Simulation summary

K1 Mo1 O6 V1 [Cm] by r2SCAN+rVV10 → volume of the conventional unit cell 256.1 Å³, number of atoms in the cell 18
La1 Si1 Zn1 [P-6m2] by HISS → volume of the conventional unit cell 67.80 Å³, number of atoms in the cell 3, volume per atom 22.60 Å³